* TlBaBiSnTe$_{5}$ in Cmc2$_{1}$, No. 36, temperature: 300: PET-MAD, anharmonic (SCPH), at 300 K, on a structure that the potential relaxed and DFT didn't SCPH atomic volume at 300 K using a machine learning interatomic potential 38.18 A^3/atom, lattice vibrational entropy at T = 300 K (SCPH, ML force field) 474.3 J/(mol K)
* NaAlSn in P4/nmm, No. 129, temperature: 300: PET-OMAD, anharmonic (SCPH), at 300 K (on a structure that the potential relaxed and DFT didn't) SCPH atomic volume at 300 K using a machine learning interatomic potential 25.48 A^3/atom, lattice vibrational entropy at T = 300 K (SCPH, ML force field) 114.9 J/(mol K)
* BaAuSnBi in Cmcm, No. 63, temperature: 300: PET-OMAD, anharmonic (SCPH), at 300 K, on a structure that the potential relaxed and DFT didn't SCPH atomic volume at 300 K using a machine learning interatomic potential 30.66 A^3/atom, lattice vibrational entropy at T = 300 K (SCPH, ML force field) 209.6 J/(mol K)
* LiRh$_{6}$SiB$_{3}$ in P$\bar{6}$m2, No. 187, temperature: 300: PET-OMAD, anharmonic (SCPH), at 300 K, on a structure that the potential relaxed and DFT didn't SCPH atomic volume at 300 K using a machine learning interatomic potential 11.33 A^3/atom, lattice vibrational entropy at T = 300 K (SCPH, ML force field) 258 J/(mol K)
* CsTi2O3F3 in R3m, temperature: 300: PET-MAD, anharmonic (SCPH), at 300 K, on a structure that the potential relaxed and DFT didn't SCPH atomic volume at 300 K using a machine learning interatomic potential 15.28 A^3/atom, lattice vibrational entropy at T = 300 K (SCPH, ML force field) 215.1 J/(mol K)
* ordered K$_{0.5}$Na$_{0.5}$AlTe$_{2}$ in I422, No. 97, temperature: 300: PET-OMAD, anharmonic (SCPH), at 300 K, on a structure that the potential relaxed and DFT didn't SCPH atomic volume at 300 K using a machine learning interatomic potential 30.36 A^3/atom, lattice vibrational entropy at T = 300 K (SCPH, ML force field) 166.8 J/(mol K)
* B$_{2}$SO$_{6}$ in Ibam, No. 72, temperature: 300: PET-OMAD, anharmonic (SCPH), at 300 K, on a structure that the potential relaxed and DFT didn't SCPH atomic volume at 300 K using a machine learning interatomic potential 9.91 A^3/atom, lattice vibrational entropy at T = 300 K (SCPH, ML force field) 100.8 J/(mol K)